Simulation summary

LaYBrCl2 in C2/m
functional: DFT-r2SCAN
cell volume V (20 atoms): 591.6 Å³

Mn-Hg compound MnHg in Pnma
functional: DFT-PBE
cell volume V: 145.4 Å³
number of formula units Z: 4

Pd2Ir2SbAs in P4mm
functional: HISS
unit-cell volume: 99.82 Å³
number of atoms in the cell: 6
volume per atom: 16.64 Å³

manganese scandium zirconium sulfide MnSc2ZrS6 in R3
functional: DFT-r2SCAN
volume of the conventional unit cell (hexagonal axes, Z = 3): 630.0 Å³

SnAu2S2Se in Cmc2_1
functional: BEEF-vdW
remark: doubtful: it relaxed to a cell whose proportions differ from the given one's by over 8%
unit-cell volume (Z = 4): 734.1 Å³

potassium zirconium chloride KZrCl3 in P6_3/mmc
functional: TM
cell volume V (Z = 2): 254.9 Å³

Ti-Ni-Ga compound TiNi2Ga2 in Pmmn
functional: DFT-r2SCAN
unit-cell volume: 140.0 Å³
number of atoms in the cell: 10

Sc4PAsBi2 in P2/m
functional: HSEsol+SOC
conventional cell volume: 178.0 Å³
number of formula units Z: 1
volume per atom: 22.25 Å³

lanthanum copper silicide La2CuSi in P4/mmm
functional: DFT-PBE
unit cell volume (Z = 1): 99.71 Å³

mercury beryllium zinc telluride HgBeZnTe3 in P3m1
functional: PET-MAD-S 1.6 (machine-learned potential)
conventional cell volume: 172.5 Å³
number of formula units Z: 1
volume per atom: 28.75 Å³

ordered Sr0.5Ca0.5Sb2 in Pm
functional: r²SCAN+rVV10
cell volume (6 atoms): 181.9 Å³

YCu3S3 in R-3
functional: DFT-HSE06
unit-cell volume (hexagonal axes, 42 atoms): 748.4 Å³

lithium calcium phosphide LiCaP in Pnma
functional: DFT-r2SCAN
unit cell volume: 228.2 Å³
number of formula units Z: 4

LaNbO4 in I41/amd
functional: r²SCAN+rVV10
unit cell volume (Z = 4): 392.6 Å³
volume per atom: 16.36 Å³

CsRbI8 in Pc
functional: PET-MAD-S 1.6 (machine-learned potential)
unit cell volume: 943.4 Å³
number of formula units Z: 2

indium aluminum gallium sulfide In2AlGaS4 in C2
functional: DFT-PBEsol
cell volume: 372.4 Å³
number of formula units Z: 2

HgCdTe2 in R3m
functional: DFT-PBE
unit-cell volume (hexagonal axes): 435.6 Å³
number of formula units Z: 3

yttrium zinc sulfide Y4ZnS2 in Cmcm
functional: DFT-r2SCAN
cell volume: 676.8 Å³
number of formula units Z: 4

GdFe2Si2 in I4/mmm
functional: LDA+U
unit cell volume: 144.1 Å³
number of formula units Z: 2

tin zinc telluride SnZnTe2 in R-3m
functional: DFT (LDA)
unit cell volume (hexagonal axes): 312.3 Å³
number of formula units Z: 3

cubic perovskite MgRbF3
functional: DFT-PBE
unit cell volume (Z = 1): 70.07 Å³

Ta in Fd-3m
functional: DFT-r2SCAN
unit cell volume: 447.1 Å³
number of atoms in the cell: 24

Hg3CdSe2Te2 in Cmm2
functional: DFT-HSE06
cell volume V (16 atoms): 515.8 Å³

Ge3Sn in P6_3mc
functional: DFT-PBE
unit cell volume: 215.2 Å³
number of formula units Z: 2

HfSi3C2Ge2 in P3m1
functional: rev-vdW-DF2
cell volume V (Z = 1): 123.4 Å³

potassium tin fluoride K2SnF4 in Cc
functional: DFT-r2SCAN
cell volume V (Z = 4): 511.6 Å³

Nb-Mo-Al-Co compound Nb2MoAl7Co in Cm
functional: DFT-HSE06
volume of the conventional unit cell: 330.3 Å³
number of atoms in the cell: 22

calcium arsenide Ca2As in I4/mmm
functional: r²SCAN+rVV10
volume of the unit cell: 323.0 Å³
number of atoms in the cell: 12
volume per atom: 26.92 Å³

Al2ScB5P8 in Cm
functional: DFT-PBEsol
unit cell volume: 466.8 Å³
number of formula units Z: 2
volume per atom: 14.59 Å³

Sc2B3C2 in Cmmm
functional: DFT-r2SCAN
cell volume: 145.5 Å³
number of formula units Z: 2

GaOCl in Pca21
functional: r²SCAN+D4
conventional cell volume: 236.8 Å³
number of formula units Z: 4
volume per atom: 19.73 Å³

Rb-Co-Sn compound RbCoSn3 in P6_3/mmc
functional: r²SCAN+rVV10
cell volume V: 331.7 Å³
number of formula units Z: 2